Computed values

K5AgO2Te (P4/mmm) was studied in r2SCAN+rVV10, where its electron DOS effective mass equals 1.8 m₀, its effective conduction band density of states (300 K) equals 6.3e+19 cm^-3, its energy difference between the first and second conduction bands equals 1.75 eV, its effective hole mass equals 3.2 m₀, its valence band DOS mass equals 5.4 m₀ and its valence-band effective DOS at room temperature equals 3.2e+20 cm^-3.